With PBEsol, we obtain for BeCdSSe in P3m1 (remark: doubtful) an average high-frequency dielectric constant of 6.716, a mean phonon thermal conductivity κph at a temperature of 300 K of 4.298 W/(m·K), a κL perpendicular to c at 300 K of 4.226 W/(m·K), a c-axis lattice thermal conductivity at 300 K of 4.443 W/(m·K), an average κL at 300 K (isotopically pure) of 4.356 W/(m·K) and a directionally averaged long-wavelength refractive index of 2.592.
Calculations on WN2 in Fd-3m (+4.5% uniaxial strain along [001]) with PBE (remark: doubtful) yield an average high-frequency dielectric constant of 12.67 and a directionally averaged long-wavelength refractive index of 3.560.
With PBEsol, we obtain for Cd2ZnSeTe2 in I-4m2 (remark: doubtful) an average high-frequency dielectric constant of 9.488 and a directionally averaged long-wavelength refractive index of 3.080.
Calculations on LiCuGa2Te4 in I-4 with PBEsol (remark: doubtful) yield an average high-frequency dielectric constant of 10.69 and a directionally averaged long-wavelength refractive index of 3.269.
Calculations on ScInN2 (scandium indium nitride) in P4/mmm with PBE (remark: doubtful) yield an average high-frequency dielectric constant of 10.60 and a directionally averaged long-wavelength refractive index of 3.256.
Calculations on MgHgS2 in P-4m2 with PBEsol (remark: doubtful) yield an average high-frequency dielectric constant of 6.443, a mean phonon thermal conductivity κph at a temperature of 300 K of 2.756 W/(m·K), a κL perpendicular to c at 300 K of 3.296 W/(m·K), a c-axis lattice thermal conductivity at 300 K of 1.676 W/(m·K), an average κL at 300 K (isotopically pure) of 2.789 W/(m·K) and a directionally averaged long-wavelength refractive index of 2.538.
With PBEsol, we obtain for VFeP (vanadium iron phosphide) in F-43m (remark: doubtful) an average high-frequency dielectric constant of 26.87, a mean phonon thermal conductivity κph at a temperature of 300 K of 66.31 W/(m·K), an average κL at 300 K (isotopically pure) of 67.63 W/(m·K) and a directionally averaged long-wavelength refractive index of 5.184.
With PBEsol, we obtain for Cu2InScO4 in R-3m (remark: doubtful) an average high-frequency dielectric constant of 5.776, a mean phonon thermal conductivity κph at a temperature of 300 K of 15.13 W/(m·K), a κL perpendicular to c at 300 K of 16.56 W/(m·K), a c-axis lattice thermal conductivity at 300 K of 12.26 W/(m·K), an average κL at 300 K (isotopically pure) of 15.38 W/(m·K) and a directionally averaged long-wavelength refractive index of 2.403.
Calculations on SrCP2 in R-3m with PBEsol (remark: doubtful) yield an average high-frequency dielectric constant of 8.005 and a directionally averaged long-wavelength refractive index of 2.829.
With PBEsol, we obtain for cubic SrTiO3 in Pm-3m (at 4.5 GPa) an average high-frequency dielectric constant of 6.318, a directionally averaged long-wavelength refractive index of 2.514 and a birefringence n∥ − n⊥ relative to the optic axis of 0.000. In the lab, SrTiO3 (Pm-3m) at ambient pressure shows an electronic permittivity of 6.2 (square of refractive index) and a refractive index of 2.409 (single crystal, at 589 nm). In the lab, SrTiO3 (phase not stated) at ambient pressure shows a size of the birefringence of 0.001 (single crystal, 99% 18O-substituted, ferroelectric, approximate low-temperature maximum, zero field, rotating analyzer).
Calculations on Li4IBr3 in Pm-3m with PBEsol yield an average high-frequency dielectric constant of 3.752, a directionally averaged long-wavelength refractive index of 1.937 and a birefringence n∥ − n⊥ relative to the optic axis of 0.000.
With PBEsol, we obtain for Cs3KCl4 (cesium potassium chloride) in Pm-3m an average high-frequency dielectric constant of 2.465, a directionally averaged long-wavelength refractive index of 1.570 and a birefringence n∥ − n⊥ relative to the optic axis of 0.000.